In experiments on ZnCl2 (I-42d), the refractive index is 1.687 (α, at 589 nm, lower of two principal indices). At the HSE06+BSE level, ZnCl2 (I-42d) shows a binding energy of the lowest direct exciton of 0.811 eV, an energy of the lowest bright exciton of 4.937 eV and a refractive index at 589 nm with excitons of 1.856. Experiment gives ZrSiO4 (I41/amd) a refractive index of 1.97 (zircon, approximate mean index). According to HSE06+BSE, ZrSiO4 (I41/amd) has a binding energy of the lowest direct exciton of 0.893 eV, an energy of the lowest bright exciton of 5.802 eV and a refractive index at 589 nm with excitons of 2.017. Experimentally, Ne (solid, Fm-3m) has an exciton binding energy of 4.12 eV (n=1 bulk exciton, J=1/2, gap minus n=1 energy). At the HSE06+BSE level, cubic Ne (Im-3m, cubic) shows a binding energy of the lowest direct exciton of 3.938 eV, an energy of the lowest bright exciton of 10.75 eV and a refractive index at 589 nm with excitons of 1.163. At the HSE06+BSE level, LaZrSbO6 (P312) (remark: doubtful) shows a binding energy of the lowest direct exciton of 0.609 eV and a refractive index at 589 nm with excitons of 1.994. Experimentally, KNbO3 (Amm2) has a refractive index of 2.3. At the HSE06+BSE level, rhombohedral perovskite KNbO3 shows a binding energy of the lowest direct exciton of 0.719 eV, an energy of the lowest bright exciton of 4.157 eV and a refractive index at 589 nm with excitons of 2.290. At the HSE06+BSE level, SiP2O6F2 (P-3) (+0.75% biaxial strain in the (0001) plane) shows a binding energy of the lowest direct exciton of 1.418 eV and a refractive index at 589 nm with excitons of 1.603. At the HSE06+BSE level, orthorhombic LuVO4 (Cmcm, orthorhombic) (remark: doubtful) shows a binding energy of the lowest direct exciton of 1.323 eV, an energy of the lowest bright exciton of 3.796 eV and a refractive index at 589 nm with excitons of 2.086. In the lab, unstrained HfO2 (phase not stated) shows a refractive index of 1.95 (infrared). According to HSE06+BSE, tetragonal HfO2 (+3% uniaxial strain along [001]) has a binding energy of the lowest direct exciton of 0.411 eV and a refractive index at 589 nm with excitons of 2.239. At the G0W0+BSE level, rhombohedral SbN9 (R-3, rhombohedral) shows a binding energy of the lowest direct exciton of 1.196 eV and a refractive index at 589 nm with excitons of 2.047. At the HSE06+BSE level, rhombohedral MgHgO2 (R-3m, rhombohedral) shows a binding energy of the lowest direct exciton of 0.694 eV and a refractive index at 589 nm with excitons of 2.398. According to HSE06+BSE, monoclinic SrCaW2O8 (P2, monoclinic) has a binding energy of the lowest direct exciton of 1.397 eV, an energy of the lowest bright exciton of 4.117 eV and a refractive index at 589 nm with excitons of 2.128. At the HSE06+BSE level, orthorhombic Cs3VO4 (Imm2, orthorhombic) shows a binding energy of the lowest direct exciton of 2.511 eV. At the HSE06+BSE level, the (110) surface of LaAuSn (F-43m) (4.9 Å film) (remark: doubtful) shows a binding energy of the lowest direct exciton of 0.214 eV and an energy of the lowest bright exciton of 0.616 eV. At the HSE06+BSE level, UO3 (P212121) (+5.4% shear strain between [100] and [010]) (remark: doubtful) shows a binding energy of the lowest direct exciton of 0.840 eV, an energy of the lowest bright exciton of 3.206 eV and a refractive index at 589 nm with excitons of 2.462. At the HSE06+BSE level, K3InH2F4 (C2/m) shows a binding energy of the lowest direct exciton of 1.601 eV, an energy of the lowest bright exciton of 5.053 eV and a refractive index at 589 nm with excitons of 1.601. According to HSE06+BSE, cubic AgBC4N4 (P-43m, cubic) (+0.8% biaxial strain in the (001) plane) has a binding energy of the lowest direct exciton of 1.873 eV, an energy of the lowest bright exciton of 4.371 eV, an onset of strong absorption (10 per μm) of 4.227 eV, a reflectance at 589 nm of 6.095 % and a refractive index at 589 nm of 1.656. At the HSE06+BSE level, rhombohedral LaCoH6 (R-3m, rhombohedral) (-1% biaxial strain in the (0001) plane) (remark: doubtful) shows a binding energy of the lowest direct exciton of 0.637 eV and a refractive index at 589 nm with excitons of 2.736. According to HSE06+BSE, SrZrTeO6 (P312) (at 6 GPa) has a binding energy of the lowest direct exciton of 0.666 eV, a reflectance at 589 nm of 11.05 % and a refractive index at 589 nm of 1.996. At the G0W0+BSE level, Ti2SiO6 (C2) shows a binding energy of the lowest direct exciton of 1.458 eV, an energy of the lowest bright exciton of 5.545 eV and a refractive index at 589 nm with excitons of 1.785. According to HSE06+BSE, C6H4F4Br2P2 (P-1) (at 4.5 GPa) has a binding energy of the lowest direct exciton of 1.025 eV and an energy of the lowest bright exciton of 2.595 eV. According to G0W0+BSE, a sheet of Mo2S2SeTe (+1.6% biaxial strain in its plane) has a binding energy of the lowest direct exciton of 0.468 eV and an energy of the lowest bright exciton of 1.713 eV. According to G0W0+BSE, tetragonal BeCN2 (I-42d, tetragonal) (at 3 GPa) has a binding energy of the lowest direct exciton of 1.035 eV, an energy of the lowest bright exciton of 5.873 eV and a refractive index at 589 nm with excitons of 1.941. At the G0W0+BSE level, triclinic C6H8B2O4 (P-1, triclinic) (+2.4% biaxial strain in the (010) plane, other dimensions held) shows a binding energy of the lowest direct exciton of 1.607 eV, an energy of the lowest bright exciton of 4.421 eV and a refractive index at 589 nm with excitons of 1.711. When SrO (Fm-3m) is measured, the refractive index is 1.88 (rock-salt, at 535 nm). According to HSE06+BSE, rock-salt SrO (Fm-3m) has a binding energy of the lowest direct exciton of 0.432 eV, an energy of the lowest bright exciton of 4.444 eV and a refractive index at 589 nm with excitons of 2.070.